Simulation summary

Calculations on Y2Mn3CoSi4 (P-4m2, no. 115) with LDA (remark: another spin order may be lower) yield a net magnetic moment of 4.43 μB/formula unit.
Calculations on Tl3FeCl5 (I4/mcm, no. 140) with r2SCAN+U yield a total spin moment of 0.00 μB per formula unit.
With r²SCAN, we obtain for BaTm2O4 (Pnma, no. 62) (remark: 4f moments left out) a magnetic moment of 0.00 μB per formula unit.
With MGGAC, we obtain for HfFeGe (P6_3/mmc, no. 194) (remark: another spin order may be lower) a magnetic moment of 2.43 μB/formula unit.
Calculations on CsLi(N3)2 (I-42d, no. 122) with r2SCAN+rVV10 yield a net magnetic moment of 0.00 μB/formula unit.
With r²SCAN, we obtain for Ti3Rh2Cu (P4/mmm, no. 123) a total spin moment of 0.00 μB/formula unit.
With PBEsol+U+SOC, we obtain for anti-ThCr2Si2-type Gd2BiO2 (remark: other calculations of this phase find no net moment) a magnetic moment per formula unit of 13.93 μB.
With mTASK, we obtain for CeHI2 (R3m, no. 160) (remark: another spin order may be lower) a magnetic moment of 1.0 μB/formula unit.
With r2SCAN+rVV10, we obtain for Cd2AsP (P2_1/c, no. 14) a M_tot of 0.00 μB per formula unit.
With r2SCAN+rVV10, we obtain for Zr2Se3S3 (Pm, no. 6) a net magnetic moment of 0.00 μB per formula unit.
Calculations on ZrGaAl2 (I4/mmm, no. 139) with r²SCAN yield a magnetic moment of 0.00 μB/formula unit.
Calculations on lithium aluminium oxide (LiAlO2) (P6_3mc, no. 186) with r²SCAN yield a total magnetic moment per formula unit of 0.00 μB.
With r2SCAN+U, we obtain for MgPdV2O6 (C2/m, no. 12) (remark: the magnetic order is undecided) a net magnetic moment of 0.28 μB per formula unit.
With GGA-PBEsol, we obtain for Li2PtZn (F-43m, no. 216) a magnetic moment of 0.00 μB/formula unit.
With HSE, we obtain for SrFeRuO6 (P312) (remark: doubtful) a net magnetic moment of 0.00 μB per formula unit.
With r²SCAN, we obtain for potassium lithium yttrium fluoride (KLiYF5) (P2_1/c, no. 14) a net magnetic moment of 0.00 μB per formula unit.
Calculations on Cs3MnH5 (I4/mcm, no. 140) with r²SCAN yield a net moment of 0.00 μB/formula unit.
With r2SCAN+D3(BJ), we obtain for vanadium(IV) telluride (VTe2) (P-3m1, no. 164) (remark: other calculations of this phase find no net moment) a net moment of 1.27 μB/formula unit.
With PBE+D3(BJ), we obtain for CoVS2Se2 (P-6m2, no. 187) (remark: another spin order may be lower) a M_tot of 0.83 μB per formula unit.
Calculations on CdFeC2O6 (R-3, no. 148) with mBJ (remark: another spin order may be lower) yield a net moment per formula unit of 4.0 μB.
With LDA, we obtain for BeMnSe2 (I-42d, no. 122) a net moment of 0.00 μB/formula unit.
Calculations on Hf2TiSnO8 (P2, no. 3) with r²SCAN yield a total spin moment per formula unit of 0.00 μB.
With HSE, we obtain for NaAgSc2O4 (P-3m1, no. 164) a total spin moment of 0.00 μB/formula unit.
With r2SCAN+rVV10, we obtain for GeB2Se5 (Pmmn, no. 59) a magnetic moment of 0.00 μB/formula unit.
Calculations on ZnAlSbBr2 (C222_1, no. 20) with HSE06+D3 yield a total magnetic moment of 0.00 μB per formula unit.
With r2SCAN+rVV10, we obtain for LaRh4Sn3Sb9 (R3, no. 146) a total magnetic moment of 0.00 μB per formula unit.
With r2SCAN+rVV10, we obtain for ZnInGaS4 (P6_3mc, no. 186) a magnetic moment of 0.00 μB/formula unit.
With HLE17, we obtain for Fe2IrAl3 (P4/mmm, no. 123) (remark: other calculations of this phase find no net moment) a total spin moment of 3.39 μB per formula unit.
With r²SCAN, we obtain for Mn3Ru13 (Amm2, no. 38) a magnetic moment of 1.56 μB/formula unit.
Calculations on RbBaPdS7 (C2/m, no. 12) with r2SCAN+rVV10 yield a total spin moment per formula unit of 0.00 μB.
Calculations on FeCoRhIr (Pmmm, no. 47) with r²SCAN yield a net moment of 0.00 μB/formula unit.
With GGA-PBEsol, we obtain for Mn2Ni9Sb (P4/mmm, no. 123) a M_tot per f.u. of 9.79 μB.